| crystal | symmetry | theory | result |
|---|---|---|---|
| ZrSc5C3 | #8 | r2SCAN+rVV10 | volume of the unit cell (18 atoms) 313.7 Å³; volume per atom 17.43 Å³ |
| Ti2ZrCN2 | #156 | r2SCAN | volume of the unit cell (6 atoms) 63.93 Å³ |
| Y2ZrN3 | #12 | r2SCAN | volume of the unit cell (Z = 4) 326.2 Å³ |
| ZnInS2Cl | P-4 | HSE06 | volume of the unit cell (40 atoms) 1016 Å³ |
| CrSi2-type tantalum digermanide | - | r2SCAN | volume of the unit cell 144.3 Å³; number of formula units Z 3 |
| Sc2Mn2NiRh3 | #69 | SevenNet-0 (machine-learned potential) | volume of the unit cell 491.6 Å³; number of formula units Z 4 |
| SO3ClF | #4 | r2SCAN+D4 | volume of the unit cell 206.9 Å³; number of atoms in the cell 12; volume per atom 17.24 Å³ |
| titanium trialuminide (TiAl3) | #139 | r2SCAN | volume of the unit cell 498.9 Å³; number of formula units Z 8 |
| Pt5GeP | P4/mmm | r2SCAN | volume of the unit cell 107.2 Å³; number of formula units Z 1 |
| NiCo2Ga3 | #123 | HSE06 | volume of the unit cell (Z = 1) 69.89 Å³ |
| Ti2AlB2N2 | #166 | r2SCAN | volume of the unit cell (hexagonal axes, Z = 3) 184.2 Å³ |
| CuHg2AlSe4 | #82 | r2SCAN | volume of the unit cell (Z = 2) 403.5 Å³ |
| SnSSe | #186 | r2SCAN+D3(BJ) | volume of the unit cell (Z = 2) 148.2 Å³; volume per atom 24.69 Å³ |
| Be2Zn2TeS3 | Pm | PBEsol | volume of the unit cell 147.7 Å³; number of formula units Z 1 |
| BaTeO3 | P21/m | PBEsol | volume of the unit cell (10 atoms) 181.3 Å³ |
| Sc4Sb2AsP | P-3m1 | HISS | volume of the unit cell 179.0 Å³; number of atoms in the cell 8; volume per atom 22.38 Å³ |
| RhCoP | #129 | LDA | volume of the unit cell 68.52 Å³; number of formula units Z 2 |
| SrBC2Cl | #40 | r2SCAN | volume of the unit cell (40 atoms) 678.4 Å³ |
| Cs2Au2I5Br | Fmm2 | PBEsol | volume of the unit cell (40 atoms) 1550 Å³ |
| BaSr3Mg8 | #156 | r2SCAN | volume of the unit cell 385.0 Å³; number of formula units Z 1; volume per atom 32.08 Å³ |
| NaLi5Sb2 | R3m | r2SCAN | volume of the unit cell (hexagonal axes) 464.6 Å³; number of atoms in the cell 24 |
| Ti3Ru2Ir | #123 | r2SCAN | volume of the unit cell (Z = 1) 87.30 Å³; volume per atom 14.55 Å³ |
| PtIr2Si2 | #164 | HSE06 | volume of the unit cell 71.91 Å³; number of atoms in the cell 5 |
| Ti8OsCu2Te | Cmcm | HSE06+D3 | volume of the unit cell (Z = 4) 722.9 Å³ |